Simulation summary

PET-OMAD-S (machine-learned potential) predicts that rhombohedral SnSi4C5 (R3m, No. 160) ((10-10)-plane biaxial strain: +2.4%, cell clamped out of plane) has an energy difference ΔE with respect to the unstrained lattice of 19.33 meV atom⁻¹ and an average of the two in-plane principal stresses (tension taken as positive) of 10.78 GPa.
GFN1-xTB (tight binding) gives orthorhombic CoNiSi2 (Pmn21, No. 31) ((100) plane strained biaxially by +1%) an energy difference ΔE with respect to the unstrained lattice of 1.071 meV atom⁻¹ and an average of the two in-plane principal stresses (tension taken as positive) of 1.562 GPa.
PBEsol predicts that rock salt potassium fluoride ((001) plane strained biaxially by +1.5%) has an energy difference ΔE with respect to the unstrained lattice of 1.395 meV atom⁻¹ and an average of the two in-plane principal stresses (tension taken as positive) of 1.077 GPa.
PET-OMat-S (machine-learned potential) gives body-centered cubic vanadium metal (+1% [001] uniaxial strain) an energy difference ΔE with respect to the unstrained lattice of 0.566 meV atom⁻¹ and an applied uniaxial stress (σ > 0 for tension) of 1.370 GPa.
SevenNet-l3i5 (machine-learned potential) predicts that trigonal GaBP2 (P3m1, No. 156) ((0001) plane strained biaxially by -2%) has an energy difference ΔE with respect to the unstrained lattice of 6.816 meV atom⁻¹ and an average of the two in-plane principal stresses (tension taken as positive) of -3.468 GPa.
MACE-MPA-0 (machine-learned potential) predicts that trigonal Co2Pd (P-3m1, No. 164) ((0001) plane strained biaxially by -3%) has an energy difference ΔE with respect to the unstrained lattice of 32.70 meV atom⁻¹ and an average of the two in-plane principal stresses (tension taken as positive) of -15.06 GPa.
SevenNet-0 (machine-learned potential) predicts that rhombohedral AlBN2 (R3m, No. 160) ((0001) plane strained biaxially by +0.8%) has an energy difference ΔE with respect to the unstrained lattice of 1.693 meV atom⁻¹ and an average of the two in-plane principal stresses (tension taken as positive) of 4.051 GPa.
PBE gives zinc-blende ZnS (F-43m) (-3% biaxial strain in the (001) plane, other dimensions held) an energy difference ΔE with respect to the unstrained lattice of 18.63 meV atom⁻¹ and an average of the two in-plane principal stresses (tension taken as positive) of -5.209 GPa.
PET-OMat-S (machine-learned potential) gives β-LiAl (Fd-3m) (-2% uniaxial strain along [110]) an energy difference ΔE with respect to the unstrained lattice of 1.620 meV atom⁻¹ and an applied uniaxial stress (σ > 0 for tension) of -1.632 GPa.
SevenNet-l3i5 (machine-learned potential) gives rhombohedral Sb2B3N5 (R3m, No. 160) (+2% strain along [0001], no Poisson relaxation) an energy difference ΔE with respect to the unstrained lattice of 5.999 meV atom⁻¹ and an applied uniaxial stress (σ > 0 for tension) of 9.437 GPa.
PET-OMat-S (machine-learned potential) gives tetragonal GaAlN2 (P4/mmm, No. 123) (-2% [001] uniaxial strain) an energy difference ΔE with respect to the unstrained lattice of 2.918 meV atom⁻¹ and an applied uniaxial stress (σ > 0 for tension) of -5.354 GPa.
RPBE predicts that cubic diamond (carbon) ((001) plane strained biaxially by -1.6%) has an energy difference ΔE with respect to the unstrained lattice of 11.61 meV atom⁻¹ and an average of the two in-plane principal stresses (tension taken as positive) of -19.18 GPa.
PET-OMAD-S (machine-learned potential) predicts that rhombohedral cadmium germanium nitride (CdGeN2) (R3m, No. 160) ((0001) plane strained biaxially by -1%) has an energy difference ΔE with respect to the unstrained lattice of 1.713 meV atom⁻¹ and an average of the two in-plane principal stresses (tension taken as positive) of -2.041 GPa.
PET-MAD-S 1.6 (machine-learned potential) predicts that a nanosheet of aurous bromide (AuBr) (+1.5% in-plane uniaxial strain perpendicular to the shortest lattice vector) has an energy difference ΔE with respect to the unstrained lattice of 0.291 meV atom⁻¹ and a uniaxial stress as force per unit width (positive for tension) of 0.132 N/m.
PET-OMat-S (machine-learned potential) gives zinc-blende AlAs (F-43m) (-0.8% biaxial strain in the (110) plane) an energy difference ΔE with respect to the unstrained lattice of 1.308 meV atom⁻¹ and an average of the two in-plane principal stresses (tension taken as positive) of -1.135 GPa.
PET-OMat-S (machine-learned potential) gives InAl2PAs2 (P3m1) (-2.25% uniaxial strain along [1-100]) an energy difference ΔE with respect to the unstrained lattice of 3.479 meV atom⁻¹ and an applied uniaxial stress (σ > 0 for tension) of -2.030 GPa.
PET-OMat-S (machine-learned potential) predicts that cubic perovskite CsCdF3 (Pm-3m) (+1% biaxial strain in the (001) plane) has an energy difference ΔE with respect to the unstrained lattice of 1.169 meV atom⁻¹ and an average of the two in-plane principal stresses (tension taken as positive) of 0.962 GPa.
r²SCAN gives hexagonal ScAuGe (P63mc, No. 186) ((0001) plane strained biaxially by +1%) an energy difference ΔE with respect to the unstrained lattice of 3.099 meV atom⁻¹ and an average of the two in-plane principal stresses (tension taken as positive) of 2.612 GPa.
MEAM (force field) predicts that Cu3Au-type PtCu3 (+2.4% strain along [001], no Poisson relaxation) has an energy difference ΔE with respect to the unstrained lattice of 4.285 meV atom⁻¹ and an applied uniaxial stress (σ > 0 for tension) of 4.403 GPa.
SevenNet-0 (machine-learned potential) gives Cu (Fm-3m) (-2.25% biaxial strain in the (001) plane) an energy difference ΔE with respect to the unstrained lattice of 5.176 meV atom⁻¹ and an average of the two in-plane principal stresses (tension taken as positive) of -3.341 GPa.
PBE predicts that hafnium zirconate (HfZrO4) (Pban, No. 50) ((100)-plane biaxial strain: +2%, cell clamped out of plane) has an energy difference ΔE with respect to the unstrained lattice of 10.37 meV atom⁻¹ and an average of the two in-plane principal stresses (tension taken as positive) of 7.168 GPa.
PET-MAD-S 1.6+D3(BJ) (machine-learned potential) gives cubic Ca3PCl3 (Pm-3m, No. 221) ((001) plane strained biaxially by -3%) an energy difference ΔE with respect to the unstrained lattice of 18.40 meV atom⁻¹ and an average of the two in-plane principal stresses (tension taken as positive) of -4.153 GPa.
PBEsol gives tetragonal ReWMo2O12 (I4mm, No. 107) (-1.2% [001] uniaxial strain) (remark: doubtful) an energy difference ΔE with respect to the unstrained lattice of 1.462 meV atom⁻¹.
PBE gives B3 zinc monoxide ((001)-plane biaxial strain: +1.5%, cell clamped out of plane) an energy difference ΔE with respect to the unstrained lattice of 3.814 meV atom⁻¹ and an average of the two in-plane principal stresses (tension taken as positive) of 3.380 GPa.
PBEsol gives monoclinic In2Au2O3S3 (C2, No. 5) ((100) plane strained biaxially by -2%) an energy difference ΔE with respect to the unstrained lattice of 3.457 meV atom⁻¹ and an average of the two in-plane principal stresses (tension taken as positive) of -1.441 GPa.
PET-OMAD-S (machine-learned potential) gives Hf3Nb2CN4 (R-3m) (+1.8% shear strain between [1-100] and [0001]) an energy difference ΔE with respect to the unstrained lattice of 2.132 meV atom⁻¹ and a shear stress σs of 3.434 GPa.
PBE predicts that B1 lithium fluoride ((111) plane strained biaxially by +0.5%) has an energy difference ΔE with respect to the unstrained lattice of 0.234 meV atom⁻¹ and an average of the two in-plane principal stresses (tension taken as positive) of 0.867 GPa.
SevenNet-0 (machine-learned potential) predicts that B11 TiCu ((110) plane strained biaxially by -3.6%) has an energy difference ΔE with respect to the unstrained lattice of 32.88 meV atom⁻¹ and an average of the two in-plane principal stresses (tension taken as positive) of -10.97 GPa.
PET-OMat-S (machine-learned potential) predicts that InGa2Al2N5 (R3m) (-2.4% biaxial strain in the (11-20) plane, other dimensions held) has an energy difference ΔE with respect to the unstrained lattice of 18.93 meV atom⁻¹ and an average of the two in-plane principal stresses (tension taken as positive) of -10.91 GPa.
PET-OMAD-S (machine-learned potential) gives alpha-germanium(II) telluride (R3m, No. 160) ((0001) plane strained biaxially by -1%) an energy difference ΔE with respect to the unstrained lattice of 1.165 meV atom⁻¹ and an average of the two in-plane principal stresses (tension taken as positive) of -0.735 GPa.
PBEsol gives LiC (Immm) (+1.6% biaxial strain in the (001) plane, other dimensions held) an energy difference ΔE with respect to the unstrained lattice of 2.141 meV atom⁻¹ and an average of the two in-plane principal stresses (tension taken as positive) of 1.996 GPa.
MACE-MPA-0 (machine-learned potential) gives PbSiGe2 (P3m1) (-2.4% uniaxial strain along [1-100]) an energy difference ΔE with respect to the unstrained lattice of 2.814 meV atom⁻¹ and an applied uniaxial stress (σ > 0 for tension) of -1.411 GPa.